Computed values

At the r2SCAN+rVV10 level, Hf$_2$Te$_5$ (P2$_1$/m, #11) shows a unit cell volume (14 atoms) of 428.3 Å³.
According to r2SCAN meta-GGA, Co2PrGe2 (I4/mmm) has a unit cell volume of 169.0 Å³ and a number of atoms in the cell of 10.
According to DFT-LDA, Ba$_4$AgP (P2/m, #10) has a conventional cell volume (6 atoms) of 260.1 Å³.
According to DFT (PBEsol), A15 V$_3$Co has a volume of the conventional unit cell of 96.74 Å³ and a number of atoms in the cell of 8.
According to r2SCAN meta-GGA, BaMg$_3$Ga (P2$_1$/m, #11) has a conventional cell volume (10 atoms) of 277.5 Å³.
According to EAM (force field), CoNi$_3$ (C2/m, #12) has a unit cell volume (Z = 2) of 87.71 Å³.
At the DFT-LDA level, B1 ZnO shows a unit-cell volume (Z = 4) of 74.20 Å³.
At the r2SCAN meta-GGA level, Al (R$\bar{3}$m, #166) shows a cell volume V (hexagonal axes, 36 atoms) of 843.0 Å³.
According to HSE06 hybrid DFT, BeIn2S4 (Fd-3m) has a cell volume V (Z = 8) of 1104 Å³.
At the r2SCAN meta-GGA level, Ca$_8$Gd$_{15}$AuO$_{32}$ (C2/m, #12) shows a unit cell volume (112 atoms) of 1833 Å³.
At the DFT (PBEsol) level, Hf4ZrO10 (C2/m) shows a cell volume V of 318.1 Å³, a number of formula units Z of 2 and a volume per atom of 10.60 Å³.
According to r2SCAN+rVV10, CsNaSe (P4/nmm) has a unit cell volume of 196.9 Å³, a number of formula units Z of 2 and a volume per atom of 32.81 Å³.
At the r2SCAN meta-GGA level, RbRaBr$_3$ (Pnma, #62) shows a unit cell volume of 779.6 Å³ and a number of atoms in the cell of 20.
At the OFR2 level, TaNb2Pd6Al3 (Cmmm) shows a unit cell volume of 357.1 Å³ and a number of formula units Z of 2.
According to MACE-MPA-0 (machine-learned potential), Pb$_2$HfSnO$_6$ (Pmm2, #25) has a cell volume of 143.9 Å³ and a number of atoms in the cell of 10.
According to DFT (PBE), Na$_6$AsPSe$_8$ (P$\bar{4}$, #81) has a cell volume of 407.4 Å³ and a number of atoms in the cell of 16.
According to DFT (PBE), Li$_2$WO$_4$ (Fd$\bar{3}$m, #227) has a cell volume V (Z = 8) of 622.9 Å³.
According to DFT (PBEsol), NpCuSbO (P4/nmm, #129) has a cell volume of 136.4 Å³, a number of formula units Z of 2 and a volume per atom of 17.05 Å³.
According to DFT-LDA, TiFe$_2$Pb (Fm$\bar{3}$m, #225) has a cell volume of 215.2 Å³ and a number of formula units Z of 4.
According to DFT (PBEsol), NaTaF$_6$ (R$\bar{3}$m, #166) has a cell volume V (hexagonal axes, 24 atoms) of 395.9 Å³ and a volume per atom of 16.50 Å³.
According to r2SCAN meta-GGA, Li2PtSb (P4/nmm) has a unit cell volume (Z = 2) of 131.0 Å³.
At the r2SCAN meta-GGA level, AuSbTeO$_6$ (C2, #5) shows a cell volume V of 272.7 Å³, a number of atoms in the cell of 18 and a volume per atom of 15.15 Å³.
At the DFT (PBE) level, Na$_3$RbF$_4$ (Cmmm, #65) shows a unit cell volume (16 atoms) of 251.5 Å³.
At the PET-OMAD-S (machine-learned potential) level, Si$_3$C$_2$Ge (C222, #21) shows a cell volume V of 319.2 Å³ and a number of formula units Z of 4.